First-principles data

Compound & Symmetry & Functional & Remark & Energy relative to the I-42m ordering [meV/atom] \\
\hline
As4Cd2GeSn & C2 & TM & doubtful: it includes the strain energy of another functional's geometry & -40.93 \\
Ag2Li2TiS4 (silver lithium titanium sulfide) & Aem2 & MS-B86bl & doubtful: it includes the strain energy of another functional's geometry & -27.94 \\